Computed values

- SrNi$_{5}$Sb$_{3}$ [No. 63]: DFT-r2SCAN formation energy -0.4 eV per atom
- La$_{2}$Au$_{9}$Zn$_{3}$ [No. 21]: DFT-r2SCAN nearest neighbours (Au–Zn) 2.68 Å, nearest neighbours (Zn–Zn) 2.68 Å, nearest neighbours (Au–Au) 2.79 Å, nearest neighbours (La–Au) 3.03 Å